DFT results

PET-OMat-S (machine-learned potential) run on VO₂ (vanadium dioxide) [Fm3̄m] finished: lowest optical-branch frequency at the BZ center (negative for an imaginary mode) = 343.7 cm^-1
PBEsol run on Rb₄MgP₂ [R3̄m] finished: lowest optical-branch frequency at the BZ center (negative for an imaginary mode) = 37.97 cm^-1, Tr(κL)/3 at 300 K = 0.760 W m-1 K-1, lattice thermal conductivity κ⊥ (normal to c) at 300 K = 0.819 W m-1 K-1, lattice thermal conductivity parallel to c (300 K) = 0.642 W m-1 K-1, direction-averaged lattice contribution to the thermal conductivity at 300 K with every element isotopically pure = 0.761 W m-1 K-1